## Sr2CaP2 (space group P-3m1)
LAK results
unit cell volume (Z = 2): 307.1 Å³
volume per atom: 30.71 Å³

## Lu2Sc2In2O (space group Fmmm)
DFT-PBEsol results
remark: doubtful: it relaxed to a cell whose proportions differ from the given one's by over 8%
volume of the unit cell (Z = 4): 586.9 Å³

## RbPaO3 (space group Pm-3m)
DFT-r2SCAN results
unit-cell volume (Z = 1): 84.15 Å³

## LiC5 (space group C2/m)
DFT-r2SCAN results
volume of the unit cell (Z = 8): 397.4 Å³

## MgHg2Pb2S5 (space group Imm2)
PBEsol+D3(BJ) results
cell volume V: 556.2 Å³
number of formula units Z: 2

## TiW2 (space group Fmmm)
CHGNet 0.3.0 (machine-learned potential) results
unit cell volume: 194.6 Å³
number of atoms in the cell: 12

## AgAuS (space group Cmcm)
r²SCAN+rVV10 results
unit cell volume (12 atoms): 242.4 Å³
volume per atom: 20.20 Å³

## InGaAlAs3 (space group Pm)
DFT-r2SCAN results
volume of the unit cell: 295.0 Å³
number of formula units Z: 2

## LiTlMgZnS4 (space group I-4)
r²SCAN+rVV10 results
volume of the unit cell (16 atoms): 352.2 Å³
volume per atom: 22.01 Å³

## silicon carbide (space group P-6m2)
DFT-PBEsol results
conventional cell volume: 17.89 Å³
number of atoms in the cell: 2

## Hf3ZrN4 (space group Pm-3m)
DFT-PBEsol results
remark: doubtful: two programs disagree under PBEsol
unit cell volume: 91.50 Å³
number of formula units Z: 1

## Mo3W5Cr (space group Imm2)
DFT-PBEsol results
unit cell volume (18 atoms): 271.9 Å³